Simulation summary

Calculations on Sr2Pd4ZnAs3 (P-4m2, No. 115) with r²SCAN yield an average partial charge on strontium by Bader partitioning of 1.42 e, an average partial charge on palladium by Bader partitioning of -0.47 e, an average partial charge on zinc by Bader partitioning of 0.32 e and an average partial charge on arsenic by Bader partitioning of -0.42 e.
With r²SCAN, we obtain for Cs2Pa3NpO12 (R-3m, No. 166) an average partial charge on cesium by Bader partitioning of 0.93 e, an average partial charge on protactinium by Bader partitioning of 3.00 e, an average partial charge on neptunium by Bader partitioning of 2.97 e and an average partial charge on oxygen by Bader partitioning of -1.15 e.
With r²SCAN, we obtain for CaInGa (P-6m2, No. 187) an average partial charge on calcium by Bader partitioning of 1.33 e, an average partial charge on indium by Bader partitioning of -0.64 e and an average partial charge on gallium by Bader partitioning of -0.70 e.
With r2SCAN+rVV10, we obtain for K2MnZr3S8 (R3m, No. 160) an average partial charge on potassium by Bader partitioning of 0.85 e, an average partial charge on manganese by Bader partitioning of 1.29 e, an average partial charge on zirconium by Bader partitioning of 2.21 e and an average partial charge on sulfur by Bader partitioning of -1.20 e.
With r2SCAN+U, we obtain for hedenbergite (CaFeSi2O6) an average partial charge on calcium by Bader partitioning of 1.64 e, an average partial charge on iron by Bader partitioning of 1.52 e, an average partial charge on silicon by Bader partitioning of 3.32 e and an average partial charge on oxygen by Bader partitioning of -1.63 e.
With r²SCAN, we obtain for AuIrS2 (P2/c) an average partial charge on gold by Bader partitioning of 0.17 e, an average partial charge on iridium by Bader partitioning of 0.61 e and an average partial charge on sulfur by Bader partitioning of -0.39 e.
With r2SCAN+rVV10, we obtain for C15H14FNO2 (C2) an average partial charge on carbon by Bader partitioning of 0.19 e, an average partial charge on hydrogen by Bader partitioning of 0.10 e, an average partial charge on oxygen by Bader partitioning of -1.18 e, an average partial charge on nitrogen by Bader partitioning of -1.28 e and an average partial charge on fluorine by Bader partitioning of -0.70 e.
Calculations on Th2Fe17H3 (R-3m, No. 166) with r²SCAN yield an average partial charge on thorium by Bader partitioning of 1.72 e, an average partial charge on iron by Bader partitioning of -0.11 e and an average partial charge on hydrogen by Bader partitioning of -0.52 e.
Calculations on Y3HfNi8 (R3m) with r²SCAN yield an average partial charge on yttrium by Bader partitioning of 1.48 e, an average partial charge on hafnium by Bader partitioning of 1.39 e and an average partial charge on nickel by Bader partitioning of -0.73 e.
With r²SCAN, we obtain for Nb2Cr3Si (R-3m, No. 166) an average partial charge on niobium by Bader partitioning of 0.79 e, an average partial charge on chromium by Bader partitioning of -0.15 e and an average partial charge on silicon by Bader partitioning of -1.12 e.
With r²SCAN, we obtain for Ca3Cu2Zn9 (Immm, No. 71) an average partial charge on calcium by Bader partitioning of 1.36 e, an average partial charge on copper by Bader partitioning of -0.40 e and an average partial charge on zinc by Bader partitioning of -0.37 e.
With r²SCAN, we obtain for Mg4In15Sn (P4/mmm, No. 123) an average partial charge on magnesium by Bader partitioning of 1.43 e, an average partial charge on indium by Bader partitioning of -0.38 e and an average partial charge on tin by Bader partitioning of -0.10 e.
Calculations on Hf4AgAuN2 (Amm2) with r²SCAN yield an average partial charge on hafnium by Bader partitioning of 1.61 e, an average partial charge on silver by Bader partitioning of -0.94 e, an average partial charge on gold by Bader partitioning of -1.47 e and an average partial charge on nitrogen by Bader partitioning of -2.03 e.
Calculations on Mn2RhIr6 (C2/m) with r²SCAN yield an average partial charge on manganese by Bader partitioning of 0.94 e, an average partial charge on rhodium by Bader partitioning of -0.14 e and an average partial charge on iridium by Bader partitioning of -0.29 e.
With r²SCAN, we obtain for NiPt5 (P4/mmm, No. 123) an average partial charge on nickel by Bader partitioning of 0.49 e and an average partial charge on platinum by Bader partitioning of -0.10 e.
Calculations on Pd2GaTe (P21/c, No. 14) with r²SCAN yield an average partial charge on palladium by Bader partitioning of -0.32 e, an average partial charge on gallium by Bader partitioning of 0.58 e and an average partial charge on tellurium by Bader partitioning of 0.07 e.
With r²SCAN, we obtain for Eu6UO12 (R-3, No. 148) an average partial charge on europium by Bader partitioning of 2.06 e, an average partial charge on uranium by Bader partitioning of 2.95 e and an average partial charge on oxygen by Bader partitioning of -1.28 e.
With r²SCAN, we obtain for La5YGa6 (Cmmm, No. 65) an average partial charge on lanthanum by Bader partitioning of 1.19 e, an average partial charge on yttrium by Bader partitioning of 1.50 e and an average partial charge on gallium by Bader partitioning of -1.24 e.
Calculations on La8CoNiRu2 (P2/m, No. 10) with r²SCAN yield an average partial charge on lanthanum by Bader partitioning of 0.93 e, an average partial charge on cobalt by Bader partitioning of -1.75 e, an average partial charge on nickel by Bader partitioning of -1.69 e and an average partial charge on ruthenium by Bader partitioning of -1.98 e.
Calculations on Y3MnGaS7 (P63, No. 173) with r²SCAN yield an average partial charge on yttrium by Bader partitioning of 2.06 e, an average partial charge on manganese by Bader partitioning of 1.20 e, an average partial charge on gallium by Bader partitioning of 1.33 e and an average partial charge on sulfur by Bader partitioning of -1.24 e.
Calculations on Cu3AgAu4 (Pmma) with r²SCAN yield an average partial charge on copper by Bader partitioning of 0.36 e, an average partial charge on silver by Bader partitioning of 0.21 e and an average partial charge on gold by Bader partitioning of -0.32 e.
With r²SCAN, we obtain for Zr6NiRu5 (Immm) an average partial charge on zirconium by Bader partitioning of 1.53 e, an average partial charge on nickel by Bader partitioning of -1.02 e and an average partial charge on ruthenium by Bader partitioning of -1.63 e.
Calculations on CdCo(AsO4)(OH) (Pnma) with r2SCAN+U yield an average partial charge on cadmium by Bader partitioning of 1.40 e, an average partial charge on cobalt by Bader partitioning of 1.45 e, an average partial charge on hydrogen by Bader partitioning of 0.64 e, an average partial charge on arsenic by Bader partitioning of 2.79 e and an average partial charge on oxygen by Bader partitioning of -1.25 e.
Calculations on YAgSeS (Cmm2) with r²SCAN yield an average partial charge on silver by Bader partitioning of 0.31 e, an average partial charge on yttrium by Bader partitioning of 2.02 e, an average partial charge on selenium by Bader partitioning of -1.11 e and an average partial charge on sulfur by Bader partitioning of -1.22 e.
Calculations on TlNpSnSe3 (P21/m) with r2SCAN+rVV10 yield an average partial charge on thallium by Bader partitioning of 0.56 e, an average partial charge on neptunium by Bader partitioning of 1.76 e, an average partial charge on tin by Bader partitioning of 0.73 e and an average partial charge on selenium by Bader partitioning of -1.02 e.
With r²SCAN, we obtain for Bi3NF6 (Pbcm, No. 57) an average partial charge on bismuth by Bader partitioning of 2.06 e, an average partial charge on nitrogen by Bader partitioning of -1.46 e and an average partial charge on fluorine by Bader partitioning of -0.79 e.
Calculations on AgIO3 (Pbca) with r2SCAN+rVV10 yield an average partial charge on silver by Bader partitioning of 0.71 e, an average partial charge on iodine by Bader partitioning of 2.64 e and an average partial charge on oxygen by Bader partitioning of -1.12 e.
With r²SCAN, we obtain for Ti2AlB6 (P6/mmm, No. 191) an average partial charge on titanium by Bader partitioning of 1.53 e, an average partial charge on aluminum by Bader partitioning of 2.37 e and an average partial charge on boron by Bader partitioning of -0.90 e.
Calculations on Sr2Zn3InSn4 (P-4m2, No. 115) with r²SCAN yield an average partial charge on strontium by Bader partitioning of 1.42 e, an average partial charge on zinc by Bader partitioning of -0.12 e, an average partial charge on indium by Bader partitioning of 0.01 e and an average partial charge on tin by Bader partitioning of -0.62 e.
With r²SCAN, we obtain for Sr2PdCu2 (C2/c, No. 15) an average partial charge on strontium by Bader partitioning of 1.27 e, an average partial charge on palladium by Bader partitioning of -1.23 e and an average partial charge on copper by Bader partitioning of -0.65 e.
With r²SCAN, we obtain for MgAl10O16 (R3m) an average partial charge on magnesium by Bader partitioning of 1.75 e, an average partial charge on aluminum by Bader partitioning of 2.58 e and an average partial charge on oxygen by Bader partitioning of -1.72 e.
Calculations on SrMg2CoGa (P4/mmm) with r²SCAN yield an average partial charge on strontium by Bader partitioning of 1.24 e, an average partial charge on magnesium by Bader partitioning of 1.20 e, an average partial charge on cobalt by Bader partitioning of -2.92 e and an average partial charge on gallium by Bader partitioning of -0.72 e.